Computed values

magnesium palladium oxide Mg2Pd3O8 in C2/m | r2SCAN | elastic constant (C46) -5.4 GPa
RbHSeO4 in P1 | r2SCAN | elastic constant (C24) -0.1 GPa | elastic constant (C25) 2.6 GPa | elastic constant (C26) 0.1 GPa | elastic constant (C34) 0.3 GPa | elastic constant (C35) -2.9 GPa | elastic constant (C36) -0.1 GPa
SrHfSi2O7 in C2 | r2SCAN (remark: signs depend on the cell's orientation) | piezoelectric strain coefficient (d14) 2.2 pC/N | piezoelectric strain coefficient (d16) 8.8 pC/N | piezoelectric strain coefficient (d21) 0.9 pC/N | piezoelectric strain coefficient (d22) -1.0 pC/N | piezoelectric strain coefficient (d23) -1.2 pC/N | piezoelectric strain coefficient (d25) 1.2 pC/N
Y2InSn3 in Cmmm | r2SCAN | width of hyperbolic range 0.00 eV | mean interband ε2 from 800 to 2500 nm 44
potassium thallium rhenium chloride KTlReCl6 in P-31c | r2SCAN+rVV10 | mean Bader charge (K) 0.87 e | mean Bader charge (Tl) 0.79 e | mean Bader charge (Re) 1.84 e | mean Bader charge (Cl) -0.58 e
Hf-Ni-Ru compound Hf3NiRu2 in P4/mmm | r2SCAN | mean Bader basin volume (Hf) 13.3 Å³ | mean Bader basin volume (Ni) 17.4 Å³ | mean Bader basin volume (Ru) 21.0 Å³
Cu-Sn compound Cu6Sn5 in C2/c, (102) slab, outermost layer Sn, subsurface Cu6Sn3 | r2SCAN | surface energy 0.81 J/m2
Mg4SSe3 in Pmmm | r2SCAN | lowest optical phonon at the zone centre (negative if imaginary) 90.50 cm⁻¹